Calculated properties

Boltzmann equation in r2SCAN+U predicts that ZrV3O8 (Pc) (temperature: 300) (remark: without scattering by spins) has a r2SCAN+U direction-averaged lattice thermal conductivity κL at 300 K of 5.39 W m-1 K-1, a κ_lat along the lowest-conductivity axis (T = 300 K, BTE, r²SCAN+U) of 4.13 W m-1 K-1 and a κ_lat anisotropy ratio (max/min) at 300 K from BTE calculations using r2SCAN with a Hubbard U correction of 1.46. Boltzmann equation in r2SCAN+U predicts that Sc2VO4 (C2/m) (temperature: 300) (remark: without scattering by spins) has a r2SCAN+U direction-averaged lattice thermal conductivity κL at 300 K of 16.85 W m-1 K-1, a κ_lat along the lowest-conductivity axis (T = 300 K, BTE, r²SCAN+U) of 13.04 W m-1 K-1 and a κ_lat anisotropy ratio (max/min) at 300 K from BTE calculations using r2SCAN with a Hubbard U correction of 1.56.